r²SCAN+rVV10 gives melt-quenched amorphous Ge₃PSe₂S₄ (remark: a learned potential made the glass) a lattice vibrational entropy at 300 K of 3.93 k_B per atom and a ZPE of 38.9 meV per atom.